We ran r2SCAN + SOC on n-type conduction in Ge$_{3}$TeSe$_{2}$ (No. 156) (remark: The undoped crystal's own electrons and holes change the coefficient by 10 μV/K or more up to 10¹⁸ per cm³ at 600 K and up to 10¹⁹ at 900 K, and the second set's often at heavier doping and lower temperature too. Those values hang on the gap, and on giving electrons and holes the same relaxation time. r2SCAN usually makes a gap too narrow. HSE06 gives these bands a gap of 0.55 eV) and found that its largest ratio of power factor to scattering time at 300 K with a thermopower of at least 100 μV/K in magnitude is 9.9 ×10¹⁰ W/(m K² s).

When Ba$_{8}$InN$_{4}$ (No. 166) is calculated with PET-OMat-S (machine-learned potential) (remark: without LO-TO splitting), the maximum zone-center phonon frequency (no LO-TO splitting) is 310 cm-1.

We ran HSE06 on Ti$_{3}$Cu$_{4}$Ga$_{2}$ (No. 189) and found that its computed electronic band gap is 0.00 eV.

We ran r2SCAN+rVV10 on RuSnSi$_{2}$As$_{5}$ (No. 64) and found that its formation energy is -0.15 eV/atom.

When CsTlCoCl$_{6}$ (No. 5) is calculated with r2SCAN+U+rVV10 shifted to the HSE06 gap, the RI (long-wavelength limit) is 1.77, the optical permittivity ε$_{opt}$ is 3.13, the RI at 589 nm is 1.82, the long-wavelength Δn is 0.037, the birefringence Δn at 589 nm is 0.050 and the Abbe's number is 20.

When Na$_{5}$Cm$_{4}$Si$_{4}$O$_{17}$ (No. 82) is calculated with r²SCAN, the formation energy is -2.96 eV/atom.

When NiPd$_{3}$Cu$_{12}$ (No. 123) is calculated with r²SCAN, the plasma frequency ω$_{p}$ is 6.51 eV, the RMS Fermi velocity is 7.01 ×10⁵ m/s, the bulk resistivity × electron mean free path is 8.72 ×10⁻¹⁶ Ω m², the smallest intraband plasma frequency is 6.46 eV, the highest plasma frequency ω$_{p}$ in any direction is 6.54 eV and the figure of merit ρλ along the optimal transport axis is 8.70 ×10⁻¹⁶ Ω m².

We ran r²SCAN on ordered YGa$_{1.5}$Al$_{1.5}$ (No. 47) and found that its real part of the dielectric constant at a wavelength of 633 nm is -0.64 and its imaginary part of the dielectric function at 633 nm is 44.

When the CsCl-type YIr(111) surface (terminated by half a layer of Ir over Y) is calculated with r²SCAN, the vacuum work function is 3.30 eV.

When the Nd$_{4}$Ni$_{3}$O$_{8}$(105) surface (No. 139) (terminated by half a layer of Nd$_{2}$O over Ni) is calculated with r2SCAN+U (remark: 4f levels left out), the E$_{SS}$ − E$_{V}$ (filled surface states) is 0.57 eV and the mean tensile surface stress (τ$_{11}$ + τ$_{22}$)/2 is 1.0 N/m.

We ran r²SCAN on YPd$_{2}$Cu (No. 139) and found that its ε″ (interband, 0.5 eV) is 2.5, its ε″ (interband, 0.75 eV) is 12, its ε″ (interband, 1 eV) is 19, its ε″ (interband, 1.25 eV) is 23, its ε″ (interband, 1.5 eV) is 17 and its ε″ (interband, 2 eV) is 16.

When MnCo$_{3}$Al$_{3}$ (No. 166) is calculated with r²SCAN, the elastic shear modulus is 77 GPa and the Young's modulus of elasticity is 197 GPa.

When Ga$_{3}$AlN$_{3}$As (No. 156) (+1.2% shear strain between [1-100] and [11-20]) is calculated with PBEsol, the lowest Γ-point phonon frequency excluding acoustic modes (imaginary reported as negative) is 48.93 cm-1.

We ran PET-OMat-S+D3(BJ) (machine-learned potential) on CsKPb2As2 (P3m1) and found that its formation energy is -0.31 eV/atom.

When ordered Mg$_{0.5}$Zn$_{0.5}$S (No. 9) is calculated with PET-OMAD-S (machine-learned potential), the cell volume per atom is 20.8 Å³ per atom.

We ran r²SCAN on Ba$_{2}$Cu$_{6}$P$_{5}$ (No. 139) and found that its EFG tensor eigenvalue V$_{zz}$ for Ba is -2.82 ×10²¹ V/m², its asymmetry parameter of the electric field gradient at Ba is 0.00, its magnitude of e²qQ/h at the Ba site is 16.1 MHz and its Ba NQR frequency ν$_{NQR}$ (highest line) is 8.04 MHz.

We ran r²SCAN on LiRh3Sn5 (Pbcm) and found that its average Li Bader charge is 0.86 e, its average Rh Bader charge is -0.87 e and its average Sn Bader charge is 0.35 e.

When Hf$_{2}$MoO$_{6}$ (No. 2) (at 300 K) is calculated with r2SCAN+U, the median mean free path of heat-carrying phonons is 74 nm, the median group velocity of heat-carrying phonons is 3.5 km/s and the median relaxation time of heat-carrying phonons is 19 ps.

When CaIn$_{2}$As$_{2}$ (No. 166) is calculated with r2SCAN + SOC (remark: The undoped crystal's own electrons and holes change the coefficient by 10 μV/K or more up to 10¹⁸ per cm³ at 600 K and up to 10¹⁹ at 900 K, and the second set's often at heavier doping and lower temperature too. Those values hang on the gap, and on giving electrons and holes the same relaxation time. r2SCAN usually makes a gap too narrow. HSE06 gives these bands a gap of 0.44 eV), the intrinsic electrical conductivity divided by the relaxation time at 600 K is 0.12 ×10¹⁸ per Ω m s and the intrinsic electrical conductivity divided by the relaxation time at 900 K is 0.62 ×10¹⁸ per Ω m s.

Experimentally, K2SiF6 (hieratite, Fm-3m) has a refractive index of 1.4. Experimentally, K2SiF6 (hieratite, cubic, Fm-3m) has a refractive index of 1.347 (at 589 nm). When hexagonal K$_{2}$SiF$_{6}$ (No. 186) is calculated with r²SCAN, the n$_{o}$ is 1.386 and the n$_{c}$ is 1.379.

When I4/mmm Y$_{2}$BiO$_{2}$(001)/I4/mcm AgAuF$_{4}$(100) is calculated with r2SCAN+rVV10, the shortest distance across the interface is 2.25 Å and the interface dipole is -2.67 eV.

We ran r2SCAN+rVV10 on amorphous Al$_{27.3}$Ba$_{8.8}$Si$_{7.9}$O$_{37}$N$_{19}$ (remark: a learned potential made the glass; this method failed its lab check; its conductivities tend to be low) and found that its Allen–Feldman (AF) thermal conductivity at T = 300 K is 0.868 W/(m K) and its α(300 K) is 0.425 mm²/s.

We ran r²SCAN on Ti$_{2}$AlB$_{2}$ (No. 127) and found that its absorption cross section per unit volume of a small sphere in water from 400 to 700 nm is 11 μm²/μm³ and its absorption cross section per unit volume of a small sphere in water from 700 to 1350 nm is 4.1 μm²/μm³.

We ran r²SCAN on La$_{11}$Fe$_{4}$Ga$_{9}$ (No. 65) and found that its mean Bader basin volume V$_{Bader}$ of La is 24.3 Å³, its mean Bader basin volume V$_{Bader}$ of Fe is 19.2 Å³ and its mean Bader basin volume V$_{Bader}$ of Ga is 27.4 Å³.